{"compound": "WMo2TaTe8", "space_group": "Imm2", "method": "PBEsol+DMFT", "Sommerfeld coefficient γ [mJ/(mol K²)]": 6.92}
{"compound": "FeZnGd2O6", "space_group": "R-3", "method": "r2SCAN+U", "E above hull [meV per atom]": 80, "electronic density of states at the Fermi level N(EF) [per eV per atom]": 0.14, "γ_bare [mJ/(mol K²)]": 3.3, "ρ_calc [g/cc]": 7.78}
{"compound": "Sn3GaCa3", "space_group": "C2/m", "method": "DFT (r2SCAN)", "E above hull [meV per atom]": 46, "atomization energy per atom [eV/atom]": 3.33, "electronic density of states at the Fermi level N(EF) [per eV per atom]": 0.37, "γ_bare [mJ/(mol K²)]": 6.02, "ρ_calc [g/cc]": 4.64, "formation energy with SOC [eV/atom]": -0.639}
{"compound": "Co2Zr6N", "space_group": "C2/m", "method": "r2SCAN, harmonic", "band-edge frequency ratio f_upper/f_lower of the first phononic bandgap calculated with r2SCAN (1 if no gap exists)": 1.75, "zero-point energy (r2SCAN) [meV per atom]": 35.2, "harmonic vibrational entropy at 298 K from r2SCAN [J/(mol K)]": 282.6, "harmonic vibrational heat capacity per unit volume at 298 K calculated with r2SCAN [MJ/(m³·K)]": 2.122}
{"compound": "amorphous Si0.58B0.42O1.79", "method": "r2SCAN+rVV10", "remark": "a learned potential made the glass; the cells have voids", "vibrational entropy S_vib at 300 K [k_B per atom]": 1.66, "zero-point energy per atom [meV per atom]": 115}
{"compound": "Chevrel phase Mo6CdS8", "method": "DFT (r2SCAN)", "E above hull [meV per atom]": 4, "atomization energy per atom [eV/atom]": 4.69, "electronic density of states at the Fermi level N(EF) [per eV per atom]": 0.61, "γ_bare [mJ/(mol K²)]": 21.4, "ρ_calc [g/cc]": 5.65}
{"compound": "Bi3SnPd12", "space_group": "P4/mmm", "method": "DFT (r2SCAN)", "E above hull [meV per atom]": 21, "atomization energy per atom [eV/atom]": 3.99, "electronic density of states at the Fermi level N(EF) [per eV per atom]": 0.69, "γ_bare [mJ/(mol K²)]": 25.9, "ρ_calc [g/cc]": 12.39, "formation energy with SOC [eV/atom]": -0.243}
{"compound": "AlZn4Ti5", "space_group": "P4/mmm", "method": "PBEsol+DMFT", "Sommerfeld coefficient γ [mJ/(mol K²)]": 35.62}
{"compound": "CaRh2Si2", "space_group": "I4/mmm", "method": "DFT (r2SCAN)", "E above hull [meV per atom]": 0.0, "atomization energy per atom [eV/atom]": 5.51, "electronic density of states at the Fermi level N(EF) [per eV per atom]": 0.28, "γ_bare [mJ/(mol K²)]": 3.30, "ρ_calc [g/cc]": 6.04}
{"compound": "Zr3Ti2Si3", "space_group": "P63/mcm", "method": "r2SCAN+DMFT at 600 K with a fixed double counting", "percentage of magnetic-ion-derived states at the poorer edge of the DMFT gap Eg, reported as 0 if Eg is zero or set by a wide band [%]": 0.00, "electronic heat capacity coefficient by DMFT [mJ/(mol K²)]": 9.28}
{"compound": "CsCl-type cobalt monosilicide (CoSi)", "space_group": "Pm-3m", "method": "DFT (r2SCAN)", "entropy of lattice vibrations at 50 K [J/(mol K)]": 1.2, "entropy of lattice vibrations at 100 K [J/(mol K)]": 8.4, "entropy of lattice vibrations at 200 K [J/(mol K)]": 28.2, "entropy of lattice vibrations at 298 K [J/(mol K)]": 44.2, "entropy of lattice vibrations at 600 K [J/(mol K)]": 76.6, "entropy of lattice vibrations at 1000 K [J/(mol K)]": 101.6, "lab value": "CoSi (P213): standard entropy 42.7 J/(mol K) (298 K)"}
{"compound": "Pd8Mg2Se", "space_group": "Immm", "method": "DFT (r2SCAN)", "E above hull [meV per atom]": 70, "atomization energy per atom [eV/atom]": 3.91, "electronic density of states at the Fermi level N(EF) [per eV per atom]": 0.33, "γ_bare [mJ/(mol K²)]": 8.7, "ρ_calc [g/cc]": 9.36}
{"compound": "Ga12PdY4", "space_group": "Im-3m", "method": "DFT (r2SCAN)", "E above hull [meV per atom]": 0.0, "atomization energy per atom [eV/atom]": 3.86, "electronic density of states at the Fermi level N(EF) [per eV per atom]": 0.19, "γ_bare [mJ/(mol K²)]": 7.5, "ρ_calc [g/cc]": 6.83}
{"compound": "ScPd2Au2", "space_group": "C2/m", "method": "DFT (r2SCAN)", "E above hull [meV per atom]": 49, "atomization energy per atom [eV/atom]": 4.47, "electronic density of states at the Fermi level N(EF) [per eV per atom]": 0.45, "γ_bare [mJ/(mol K²)]": 5.25, "ρ_calc [g/cc]": 12.93, "formation energy with SOC [eV/atom]": -0.662}
{"compound": "AlMn3Mo2", "space_group": "Cmmm", "method": "PBEsol+DMFT", "Sommerfeld coefficient γ [mJ/(mol K²)]": 11.736}
{"compound": "MnPd9Zn2", "space_group": "P4/mmm", "method": "DFT (r2SCAN)", "E above hull [meV per atom]": 36, "atomization energy per atom [eV/atom]": 3.92, "electronic density of states at the Fermi level N(EF) [per eV per atom]": 0.95, "γ_bare [mJ/(mol K²)]": 26.9, "ρ_calc [g/cc]": 10.82}